Computed values

Q: What does r2SCAN meta-GGA give for GaAs [I4/mmm]?
A: The total magnetic moment is 0.00 μB/formula unit.

Q: What does DFT-LDA give for Zr15GaSi16 [C2]?
A: The magnetic moment is 0.00 μB per formula unit.

Q: What does r2SCAN+U give for MgNi2(SeO3)2Cl2 [C2/m]?
A: The magnetic moment per formula unit is 0.00 μB.

Task: estimate the r2SCAN+rVV10 result for Y2NiTe6 [Amm2].
Answer: net magnetic moment 0.00 μB/formula unit

Q: What does HSE06 hybrid DFT give for Cu16Fe6O17 [C2]?
A: The total spin moment per formula unit is 0.00 μB.

Task: estimate the r2SCAN meta-GGA result for Cu₂Mg [No. 194].
Answer: total magnetic moment per formula unit 0.00 μB

Task: estimate the DFT (PBE) result for Cu3Au-type RhMn₃.
Answer: total spin moment 1.73 μB/formula unit

Task: estimate the r2SCAN+U result for ZrNiF₆ [No. 148].
Answer: total moment μ_tot 0.00 μB per formula unit

Task: estimate the DFT (PBEsol) result for Ni₂Co₂Fe₃Al [No. 107] (remark: another spin order may be lower).
Answer: total spin moment 11.94 μB/formula unit

Task: estimate the r2SCAN meta-GGA result for Ti₂Sc [No. 191].
Answer: total magnetic moment per formula unit 0.00 μB

Q: What does r2SCAN meta-GGA give for CoTa₂HfB₃ [No. 63]?
A: The magnetic moment per formula unit is 0.00 μB.

Q: What does r2SCAN meta-GGA give for Au₂Ti [No. 139]?
A: The total magnetic moment is 0.00 μB per formula unit.

Q: What does PBE+U give for Co₂OF₃ [No. 74]?
A: The net magnetic moment is 1.00 μB/formula unit.

Task: estimate the HSEsol result for SnPb₁₅Te₁₆ [No. 229].
Answer: total spin moment per formula unit 0.00 μB

Q: What does r2SCAN+rVV10 give for double perovskite CoSr₂TeO₆?
A: The net magnetic moment is 0.00 μB/formula unit.

Task: estimate the r2SCAN+rVV10 result for Sn₂Ir₄BaSb₁₀ [No. 12].
Answer: total spin moment 0.00 μB/formula unit

Task: estimate the DFT (PBE) result for Cs2SiAs2 [Ibam].
Answer: total spin moment 0.00 μB per formula unit

Q: What does r2SCAN meta-GGA give for FeK₄Te₃ [No. 198]?
A: The magnetic moment is 0.00 μB/formula unit.

Q: What does r2SCAN meta-GGA give for Zn₂PI [No. 33]?
A: The total magnetic moment is 0.00 μB/formula unit.

Task: estimate the r2SCAN meta-GGA result for V₆Sr₅O₁₈ [No. 65].
Answer: magnetic moment per formula unit 0.00 μB

Task: estimate the DFT (PBE) result for MoTiPb₂O₆ [No. 225] (remark: doubtful; another spin order may be lower).
Answer: magnetic moment 0.67 μB per formula unit

Task: estimate the DFT (PBEsol) result for CuAgCo₂ [No. 119] (remark: another spin order may be lower).
Answer: net moment 3.08 μB/formula unit

Task: estimate the DFT (PBE) result for AuBiLa₄O₄ [No. 65].
Answer: net magnetic moment 0.00 μB per formula unit

Q: What does r2SCAN meta-GGA give for AuPd₆V₂ [No. 12]?
A: The total magnetic moment per formula unit is 0.00 μB.

Q: What does r2SCAN meta-GGA give for TcTa₂B₂ [No. 127]?
A: The total moment μ_tot is 0.00 μB per formula unit.

Task: estimate the r2SCAN meta-GGA result for Al₄Co₅Ge [No. 123] (remark: other calculations of this phase find no net moment).
Answer: magnetic moment 1.60 μB/formula unit

Q: What does DFT (PBEsol) give for MnRh2In [P4/mmm]?
A: The total magnetization per formula unit is 4.26 μB.

Task: estimate the optB86b-vdW result for GaPtMn [No. 194].
Answer: net magnetic moment 3.42 μB per formula unit

Q: What does r2SCAN meta-GGA give for Cr₃CaLi₄O₁₂ [No. 122]?
A: The total magnetic moment per formula unit is 0.00 μB.

Task: estimate the r2SCAN+U result for MnNi₂KO₆ [No. 148].
Answer: net moment per formula unit 0.00 μB

Task: estimate the r2SCAN meta-GGA result for ZnFe₂NiN [No. 123] (remark: another spin order may be lower).
Answer: total magnetic moment 5.05 μB per formula unit

Q: What does HISS give for NiRh₂Ge [No. 225] (remark: doubtful: the cells may be in different spin or electronic states, so their differences needn't come from the stated change; other calculations of this phase find no net moment)?
A: The total magnetic moment is 1.57 μB/formula unit.